Simulation summary

When Au2AgCd (space group P4/mmm, #123) is calculated with r2SCAN meta-GGA, the unit cell volume is 72.26 Å³ and the number of atoms in the cell is 4.
We ran HSE06 hybrid DFT on K2Ti6O13 (space group C2/m) and found that its volume of the unit cell (Z = 4) is 1163 Å³.